r²SCAN+rVV10 gives K2PbHgBr6 (R3, rhombohedral) a hole eff. mass (ab plane) of 0.81 m₀ and a hole eff. mass (c direction) of 0.76 m₀. r²SCAN gives Lu2MgSe4 (Fd-3m, cubic) a crystallographic density Dx of 6.10 g/cm^3, an energy above the convex hull of competing phases of -9 meV/atom and an E_coh of 4.85 eV atom⁻¹.